Calculated properties

crystal  space group  functional  result
Tl4Sc3NpTe8  R-3m  r2SCAN+rVV10  hull distance 13 meV per atom; cohesive energy per atom 3.99 eV/atom; calculated density 7.11 g/cm³; SOC-corrected formation energy -1.002 eV/atom
Ba2SeI2  R-3m  r2SCAN+rVV10  hull distance 81 meV per atom; cohesive energy per atom 4.15 eV/atom; calculated density 4.56 g/cm³; SOC-corrected formation energy -2.124 eV/atom
TlInZrCl6  P-31c  r2SCAN+rVV10  hull distance 58 meV per atom; cohesive energy per atom 3.80 eV/atom; calculated density 3.67 g/cm³; SOC-corrected formation energy -1.680 eV/atom
Mn2AlCr3S8  R-3m  r2SCAN  hull distance 0.0 meV per atom; cohesive energy per atom 4.30 eV/atom; calculated density 3.53 g/cm³